First-principles data

At the r²SCAN level, W2FePt (P4/mmm, #123) shows an electric field gradient Vzz at W of -3.96 ×10²¹ V/m², an electric field gradient Vzz at Fe of -9.39 ×10²¹ V/m² and an EFG asymmetry parameter η at the Fe site of 0.00.